Q: What does rMS-RPBEl give for NbIr2 intermetallic (I4/mmm, tetragonal)?
A: The volume of the conventional unit cell is 93.46 Å³ and the number of atoms in the cell is 6.

Task: estimate the r2SCAN result for Ca2LaAl intermetallic (P4mm, tetragonal).
Answer: volume of the conventional unit cell 138.5 Å³ and number of formula units Z 1